Compound, Symmetry, System, Functional, Remark, Result
Ga2In3P2Sb3, "R3m, no. 160", -, r2SCAN, -, E_form -0.21 eV atom⁻¹
L21 MnNi2Si, -, -, r2SCAN, -, wavelength of the dip in R(λ) 650 nm; dip reflectance 33 %
RuCaSb, "P4/nmm, no. 129", -, r2SCAN, -, real part of the dielectric function at 633 nm 5.2; ε″(633 nm) 12
Sr2ZnMoO6, I4/m, "Al on Zn's site, in the growth that favours it most", r2SCAN with HSE06 band edges, further charges may be stable, defect formation energy at mid-gap -1.33 eV